First-principles data

* Mo1 Ti3 V2 [Cmmm, no. 65]: PET-OMat-S (machine-learned potential) (remark: not the ground state) cell volume V 186.5 Å³, number of atoms in the cell 12
* ZrGeO4 [I41/a]: r2SCAN unit cell volume (Z = 4) 251.5 Å³
* ScSi2TaO8 [I-4]: PBEsol volume of the conventional unit cell 223.9 Å³, number of formula units Z 2
* HfGa2F8 [C2/m]: PET-MAD-S 1.6 (machine-learned potential) cell volume V (22 atoms) 306.4 Å³
* CoAlCrBSe6 [P3]: r²SCAN+rVV10 conventional cell volume 1618 Å³, number of atoms in the cell 80
* Ag2 In2 Sn3 [I4/mmm, no. 139]: PBEsol volume of the unit cell (Z = 2) 321.0 Å³, volume per atom 22.93 Å³
* Nb1 O4 Sc1 [Cmmm, no. 65]: PBEsol unit-cell volume 141.3 Å³, number of atoms in the cell 12, volume per atom 11.77 Å³
* Li7In2 [P-3m1]: r2SCAN unit cell volume 165.8 Å³, number of formula units Z 1
* F3 In1 Mn1 [P2$_1$3, no. 198]: r²SCANh cell volume (20 atoms) 320.0 Å³, volume per atom 16.00 Å³
* NdTe3 [Cmcm]: r²SCAN+rVV10 volume of the unit cell 501.1 Å³, number of atoms in the cell 16, volume per atom 31.32 Å³
* Al2 Ga3 P2 Sb3 [R3m, no. 160]: HISS unit cell volume (hexagonal axes) 748.0 Å³, number of formula units Z 3, volume per atom 24.93 Å³
* fluorite-type CoSi$_2$: PBE conventional cell volume (Z = 4) 155.0 Å³
* Al2 Ni4 Sc1 Ti1 [P$\bar{6}$m2, no. 187]: PBEsol volume of the conventional unit cell (Z = 1) 108.3 Å³
* Ge1 Li2 O4 Rb2 [P$\bar{1}$, no. 2]: r2SCAN unit-cell volume 269.3 Å³, number of atoms in the cell 18
* Ga2SnBi2 [I4/mmm]: PBEsol unit cell volume 255.4 Å³, number of formula units Z 2, volume per atom 25.54 Å³
* Ge2 Nb1 Zr1 [Immm, no. 71]: PET-OMat-S (machine-learned potential) conventional cell volume 146.0 Å³, number of atoms in the cell 8
* Bi1 Hf2 K1 O6 [Pmm2, no. 25]: PET-OMat-S (machine-learned potential) unit cell volume (Z = 1) 143.5 Å³, volume per atom 14.35 Å³
* Co3 Fe3 Pt2 [Fmmm, no. 69]: r2SCAN (remark: doubtful: it relaxed to a cell whose proportions differ from the given one's by over 8%) volume of the conventional unit cell 406.6 Å³, number of formula units Z 4
* Al2 La1 O6 Y1 [P$\bar{3}$m1, no. 164]: PBE unit-cell volume (Z = 1) 129.0 Å³
* Al1 Mn1 Pd1 Ru1 [F$\bar{4}$3m, no. 216]: HSE06 (remark: not the ground state) unit cell volume 224.6 Å³, number of formula units Z 4
* Bi2 Sb2 Se3 Te3 [R3m, no. 160]: r²SCAN+rVV10 unit-cell volume (hexagonal axes) 929.1 Å³, number of formula units Z 3
* Ag1 Cu1 Si1 [F$\bar{4}$3m, no. 216]: r2SCAN unit-cell volume (12 atoms) 191.8 Å³
* Ag1 Ca1 Mg1 Si2 [I$\bar{4}$m2, no. 119]: PET-MAD-S 1.6 (machine-learned potential) volume of the conventional unit cell (Z = 2) 199.4 Å³, volume per atom 19.94 Å³
* C1 P2 V4 [P$\bar{6}$2m, no. 189]: PET-OMAD-S (machine-learned potential) unit cell volume 240.6 Å³, number of atoms in the cell 21